DFT results

Calculations on BaHfSe₃ [C222₁] with r2SCAN+rVV10 yield a λ_dip (reflectance) of 750 nm and a reflectivity at the dip wavelength of 20 %.
Calculations on MgCoC [Cmmm] with DFT-r2SCAN yield a cell volume per atom of 12.2 A^3/atom.
With DFT (LDA), we obtain for the (010) facet of cadmium orthostannate [C2/m] (8.2 Å thick film) a surface ionization potential of 6.03 eV.
Calculations on PbSn₃Te₃Se [Amm2] with DFT-r2SCAN yield a ρ_calc of 6.618 g/cm³, a cell length a of 4.455 Å, a b of 12.67 Å, a unit cell dimension c of 9.117 Å, a mean nearest-neighbour (NN) distance of tellurium for a coordination number of 6 of 3.214 Å and a mean nearest-neighbour (NN) distance of selenium for a coordination number of 6 of 3.108 Å.
With DFT-PBEsol, we obtain for Ta₃O₇F [Cmmm] an E_f of -2.95 eV atom⁻¹.
Calculations on Bi₂MnSnO₆ [R3] with r2SCAN+U yield an E_hull of 38 meV/atom, a ρ_calc of 8.19 g/cm³ and a ΔH_f (incl. SOC) of -1.565 eV atom⁻¹.
With DFT-r2SCAN, we obtain for Mn₃Pd₁₂Sb [P4/mmm] a magnetic moment per atom of 0.93 μ_B/atom.
Calculations on CaBiTiO₅ [P2₁/c] with DFT-r2SCAN yield a plasma frequency of 0.74 eV, a √⟨v_F²⟩ of 1.59 ×10⁵ m/s, a product of resistivity and mean free path of 158 ×10⁻¹⁶ Ω m², a minimum unscreened plasma frequency of 0.30 eV, a largest intraband plasma frequency of 0.95 eV and a ρ × λ (best axis) of 102 ×10⁻¹⁶ Ω m².
Calculations on a vertical InOBr/BiOBr heterostructure of monolayers with r2SCAN+rVV10 with HSE06 band edges yield an electron barrier from the bottom layer into the top layer of 0.536 eV.
Calculations on the Mg₃Pt/amorphous Al₂O₃ interface with DFT-r2SCAN (remark: a learned potential made the glass; this method failed a lab check: effective work function on HfO₂) yield an effective metal work function of 3.44 eV.
With r2SCAN+rVV10, we obtain for a-Si–N–O–H (30 at.% Si, 14 at.% N, 10 at.% O and 46 at.% H, 1.978 g/cm3) (remark: a learned potential made the glass; this method failed its lab check; its conductivities tend to be low) an Allen–Feldman thermal conductivity κ_AF at T = 100 K of 0.297 W m-1 K-1, an Allen–Feldman thermal conductivity κ_AF at T = 150 K of 0.388 W m-1 K-1, an Allen–Feldman thermal conductivity κ_AF at T = 200 K of 0.453 W m-1 K-1, an Allen–Feldman thermal conductivity κ_AF at T = 250 K of 0.506 W m-1 K-1, an Allen–Feldman thermal conductivity κ_AF at T = 400 K of 0.617 W m-1 K-1 and an Allen–Feldman thermal conductivity κ_AF at T = 500 K of 0.662 W m-1 K-1.
Calculations on CsTlIn₂I₈ [R3̄] with r2SCAN+rVV10 yield a 5p orbital population per Cs atom (occupied states) of 6.0, a DOS-weighted average of E − E_VBM over occupied Cs 5p states of -7.48 eV, a 6s orbital population per Tl atom (occupied states) of 2.0, a DOS-weighted average of E − E_VBM over occupied Tl 6s states of -3.71 eV, a 6p orbital population per Tl atom (occupied states) of 0.9 and a 5s orbital population per In atom (occupied states) of 1.0.
Calculations on HfAu4Zn3 [P4/mmm] with optB86b-vdW yield a cell volume per atom of 16.8 A^3/atom.
Calculations on magnesium nitride [R3̄c] with DFT-r2SCAN yield a cell volume per atom of 12.0 A^3/atom.
Calculations on Ba₂Pd₃PtIn₄ [P4̄m2] with DFT-r2SCAN yield a L* value of 85, an a* of -5, a b* of 20 and a CIELAB chroma C* of 20.
With DFT-HSE06, we obtain for Y₂SeO₆ [I4̄2m] a calculated E_g (direct) of 5.703 eV.
Calculations on C17H17O5P [P21] with r2SCAN+rVV10 yield an E_hull of 202 meV/atom, a cohesive energy of 5.02 eV atom⁻¹ and a ρ_calc of 1.46 g/cm³.
With r2SCAN+U, we obtain for KGdFeO₃ [Cmcm] a local magnetic moment on Gd of 6.84 μ_B and a local magnetic moment on Fe of -3.12 μ_B.
With DFT-HSE06, we obtain for Tl₂RhW₃O₁₂ [C2/m] a maximum absolute local magnetic moment on Rh (atomic-sphere integration) of 0.54 μ_B.
With HISS, we obtain for the (100) surface of Au3Ag2In [Pmmn] (9.6 Å film) a DOS near E_F (about ±0.2 eV) of 0.258 states/eV per atom.
Calculations on L12 Mn₃Ir with AM05 yield a m_spin(Mn) of 2.22 μ_B. Measurements on Mn3Ir (Pm-3m) find an ordered moment of 2.6 μB (L12 (AuCu3 type), for Mn).
Calculations on the (110) facet of marcasite-type ruthenium diphosphide (P-terminated, with P and 2 Ru beneath) with DFT-r2SCAN yield a displacement of surface phosphorus atoms away from the middle of the slab of -0.59 Å.
Calculations on WC-type tungsten mononitride (under biaxial strain of +1% in the (101̄0) plane) with DFT-r2SCAN yield a unit cell dimension c of 2.923 Å, a ρ_calc of 15.92 g/cm³, an average distance from each atom to its closest neighbor of 2.196 Å, a minimum distance from W to its nearest neighbors of 2.196 Å, a maximum first-shell bond length around tungsten of 2.207 Å and a perpendicular strain ε_⊥ along the (101̄0) normal of -0.661 %. As measured, unstrained WN (delta, hexagonal, P-6m2) has a = 2.893, c = 2.826 Å. As measured, unstrained WN (hexagonal, P-6m2) has a density of 15940 kg/m³.
With DFT-r2SCAN, we obtain for Cr₃PdP₄ [Pm] a Fermi-level DOS projected onto Cr 3d orbitals (per eV per Cr atom) of 0.89, a Fermi-level DOS projected onto Pd 4d orbitals (per eV per Pd atom) of 0.47 and a Fermi-level DOS projected onto P 3p orbitals (per eV per P atom) of 0.27.
Calculations on BiGaRuO₆ [P4₂nm] with r2SCAN shifted to the HSE06 gap yield a calculated onset–gap separation (E_onset − E_gap) of 0.02 eV, a direct-transition absorption onset at α = 10 × 10⁴ cm⁻¹ of 1.47 eV, an optical absorption coefficient for vertical transitions at a wavelength of 589 nm of 19 per μm and a theoretical maximum power conversion efficiency of a 0.5 μm thick solar cell from direct absorption of 31.8 %.
With DFT-r2SCAN, we obtain for NbNi₆Zn [P4/mmm] a magnetisation μ_0M of 0.065 T and a spin polarization ratio at the Fermi level of -77 %.
With r2SCAN+rVV10, we obtain for a-TiBaOx (Ti:Ba = 59:41) (remark: a learned potential made the glass; this method failed its lab check; its conductivities tend to be low) a diffuson thermal conductivity (Allen-Feldman) at 300 K of 0.603 W m-1 K-1 and an α(300 K) of 0.290 mm²/s.
Calculations on C₉H₇BrCl₃N₃ [P2₁] with DFT-HSE06 yield a calculated min. direct gap of 3.09 eV and a calculated SOC-corrected band gap of 3.09 eV.
With DFT-r2SCAN, we obtain for LaFeNi8Ge4 [I4/mcm] a largest site-resolved magnetic moment of 2.82 μ_B, a magnetisation μ_0M of 0.00 T, a magnitude of the spin polarisation of the Fermi-level density of states of 0.00 % and a ferromagnetic stabilization energy relative to the lowest competing magnetic order of -63 meV per magnetic atom.
Calculations on Ru₂SiO₆ [P2₁] with DFT-r2SCAN yield a ρ_calc of 5.49 g/cm³ and a signed distance to the hull of all other phases (positive above) of 50 meV/atom.
Calculations on Cu₇Zn₄Ga [P1̄] with DFT-r2SCAN yield a calculated band gap of 0.00 eV.
Calculations on MnAlCr₄S₈ [F4̄3m] with DFT-r2SCAN yield a C11 of 128 GPa, a C12 of 67.5 GPa and a C44 of 47.0 GPa.